Calculations on Ge3SiS8 (space group P-4m2) (temperature: 300) with r2SCAN+rVV10 yield a lattice thermal conductivity κ$_L$ in the c direction at 300 K from the phonon BTE with the r2SCAN functional of 0.77 W m⁻¹ K⁻¹.